DFT results

Compound & Symmetry & Functional & Result \\
\hline
Ni2SiO4 spinel & - & RPBE & unit cell volume 551.6 Å³; number of atoms in the cell 56; volume per atom 9.850 Å³ \\
ordered Mg0.75Cd0.25O & P-43m, #215 & WC & conventional cell volume 105.1 Å³; number of atoms in the cell 8 \\
Hg8Zn3VSe12 & P1, #1 & r2SCAN+rVV10 & unit cell volume 643.2 Å³; number of formula units Z 1 \\
HfAuZn2 & Fm-3m, #225 & HSE06 & cell volume 264.4 Å³; number of atoms in the cell 16 \\
Zn2CoMnO4 & Pm, #6 & r2SCAN+U & unit-cell volume (8 atoms) 97.84 Å³; volume per atom 12.23 Å³ \\
orthorhombic BaSi2 & Pnma & SG4 & cell volume (Z = 8) 657.3 Å³ \\
RuNi2Cd & Fm-3m, #225 & MS2 & unit cell volume (Z = 4) 212.2 Å³; volume per atom 13.26 Å³ \\
Hf4Ta2O13 & C2, #5 & HSE06 & unit cell volume 801.0 Å³; number of atoms in the cell 76; volume per atom 10.54 Å³ \\